Formula; Symmetry; Theory; Remark; Result
trigonal Cd4MgO5; P3m1; r2SCAN meta-GGA; -; magnetic moment 0.00 μB/formula unit
LuYO2I2; Pmma; r2SCAN+rVV10; -; magnetic moment 0.00 μB/formula unit
tetragonal Mn2TmGe2; I4/mmm; r2SCAN meta-GGA; other calculations of this phase find no net moment; total magnetic moment 9.15 μB/formula unit
cubic Co3Ni; Pm-3m; OFR2; -; net magnetic moment 5.61 μB/formula unit
Cs2SrSi4; R3; r2SCAN meta-GGA; -; magnetic moment per formula unit 0.00 μB
orthorhombic AlPO4; F222; r2SCAN meta-GGA; -; magnetic moment 0.00 μB per formula unit
tetragonal Pb3BaBr4F4; P4mm; r2SCAN+rVV10; -; magnetic moment per formula unit 0.00 μB
Co2P3O10; P-1; r2SCAN+U; -; total magnetic moment 0.00 μB/formula unit
MgAuSn; Pnma; GGA-PBE; -; magnetic moment per formula unit 0.00 μB
cubic PdNi3; Fm-3m; GGA-PBEsol; another spin order may be lower; magnetic moment per formula unit 2.01 μB
tetragonal SnGe2Si; I-42d; r2SCAN+rVV10; -; net magnetisation 0.00 μB per formula unit
AgCd2GaTe4; I-42m; r2SCAN+rVV10; -; magnetic moment per formula unit 0.00 μB
Zr2MnPt9; P4/mmm; WC; another spin order may be lower; magnetic moment 4.46 μB per formula unit
Cs7Ni2F11; I4/mmm; r2SCAN+U; -; net magnetic moment 0.00 μB/formula unit
La3Mn2Sb3O14; R-3m; r2SCAN+U; -; total magnetic moment 0.00 μB/formula unit
rhombohedral NiCoSi4; R-3m; r2SCAN meta-GGA; -; net moment per formula unit 0.00 μB
monoclinic ZnCdB2O5; Pc; r2SCAN meta-GGA; -; magnetic moment 0.00 μB/formula unit
orthorhombic VYB4; Cmmm; r2SCAN meta-GGA; -; net moment per formula unit 0.00 μB
tetragonal Fe2DySi2; I4/mmm; AM05+U; doubtful: the cells may be in different spin or electronic states, so their differences needn't come from the stated change; total magnetic moment 5.32 μB/formula unit
triclinic PdTe2Cl6; P-1; r2SCAN+rVV10; -; magnetic moment 0.00 μB/formula unit
Eu2SeTe; P4/mmm; GGA-PBEsol; another spin order may be lower; magnetic moment per formula unit 13.92 μB
trigonal Nb2CH2; P-3m1; r2SCAN meta-GGA; -; total magnetization per formula unit 0.00 μB
monoclinic Pd5Te; C2/m; r2SCAN meta-GGA; -; net magnetic moment 0.00 μB per formula unit
cubic Au3V; Pm-3m; GGA-PBEsol; other calculations of this phase find no net moment; magnetic moment per formula unit 3.39 μB
orthorhombic Ir2NiCr3Zr6; Cmmm; r2SCAN+rVV10; another spin order may be lower; magnetic moment 3.43 μB/formula unit
trigonal NbB2; P-3m1; r2SCAN meta-GGA; -; net magnetic moment 0.00 μB/formula unit
tetragonal Cd2OS; I-42d; r2SCAN meta-GGA; -; total magnetic moment 0.00 μB/formula unit
half-Heusler PtHfGe; -; r2SCAN meta-GGA; -; net moment 0.00 μB/formula unit
montroydite (HgO); Pnma; r2SCAN+U; -; total magnetic moment per formula unit 0.00 μB
trigonal Mn2SnS6; P-3m1; DFT-LDA; another spin order may be lower; magnetic moment per formula unit 5.85 μB
monoclinic GaCaF5; C2/c; r2SCAN+rVV10; -; net magnetic moment 0.00 μB/formula unit
orthorhombic Pd4Sr3P4; Immm; r2SCAN meta-GGA; -; magnetic moment 0.00 μB/formula unit